r²SCAN gives Ba<sub>12</sub>TiRu<sub>3</sub>O<sub>28</sub> (P1, no. 1) (remark: the magnetic order is undecided) a total magnetic moment per formula unit of 4.00 μB.
r2SCAN+rVV10 predicts that Zr<sub>3</sub>Te<sub>2</sub> (I4/mmm, no. 139) has a total spin moment per formula unit of 0.00 μB.
HSE06 gives NaCu<sub>3</sub>S<sub>2</sub> (P-42m, no. 111) a net moment per formula unit of 0.00 μB.
r²SCAN gives TmPd2Si (Pnma) (remark: 4f moments left out) a magnetic moment of 0.00 μB per formula unit.
r2SCAN+U predicts that LiMoO<sub>2</sub> (R-3m, no. 166) has a magnetic moment per formula unit of 0.00 μB.
HSE06 gives AgAlCl<sub>4</sub> (P-42c, no. 112) a magnetic moment of 0.00 μB per formula unit.
r²SCAN predicts that IrZn<sub>7</sub>Ge<sub>8</sub>As<sub>12</sub>P<sub>4</sub> (P1, no. 1) has a total spin moment per formula unit of 0.00 μB.
r2SCAN+U gives MgPuF5 (C2/c) a total magnetic moment of 0.00 μB/formula unit.
r2SCAN+rVV10 gives rhombohedral Ni<sub>3</sub>S<sub>2</sub> a magnetic moment of 0.00 μB per formula unit.
r²SCAN predicts that Gd<sub>2</sub>O<sub>2</sub>(SeO<sub>4</sub>) (I-42m, no. 121) has a total spin moment per formula unit of 0.00 μB.
r²SCAN predicts that Ca4Al (Ibam) has a magnetic moment of 0.41 μB per formula unit.
LDA gives Sc<sub>2</sub>MnTiO<sub>6</sub> (R3, no. 146) (remark: other calculations of this phase find no net moment) a total magnetic moment per formula unit of 5.0 μB.